CaGe3S4 (Pm, No. 6), -1.2% biaxial strain parallel to (010) by HSE06 -> calculated direct band gap 1.022 eV
Mn2FeRu (F-43m) by r2SCAN -> number of 3d electrons per manganese atom in filled states 5.6, occupied Mn 3d band center relative to the Fermi level -3.06 eV, number of 3d electrons per iron atom in filled states 6.6, occupied Fe 3d band center relative to the Fermi level -3.19 eV, number of 4d electrons per ruthenium atom in filled states 7.6, occupied Ru 4d band center relative to the Fermi level -2.71 eV
CrThS3 (chromium thorium sulfide) (Pnma, No. 62) by r2SCAN and HSE06 -> static k value 20.8
LiTlZrF6 (lithium thallium zirconium fluoride) (P312, No. 149), +3% biaxial strain parallel to (0001) by HSE06 -> calculated band gap 6.82 eV
diamond-cubic germanium, V_{Ge}-Li_{i} by HSE06 (remark: the atom fills the vacancy) -> E_bind (> 0 is attractive) for Fermi energy at the valence band edge 0.55 eV, E_bind (> 0 is attractive) for Fermi energy at mid-gap 1.05 eV, E_bind (> 0 is attractive) for Fermi energy at the conduction band edge 1.51 eV, E_bind (> 0 is attractive) for neutral defects 1.30 eV
La2Ag2SiGa (P3m1, No. 156) by PBEsol -> mean atomic volume 23.2 Å³/atom
LuCmSe3 (Cmcm, No. 63) by r2SCAN+rVV10 -> total moment μ_tot 0.00 μB per formula unit
ScGaTeO6 (P-31c) by r2SCAN -> energy above hull (E_hull) 23 meV per atom, atomisation energy per atom 5.07 eV per atom, mass density 5.59 g/cm^3, energy of formation including the spin-orbit interaction -2.155 eV per atom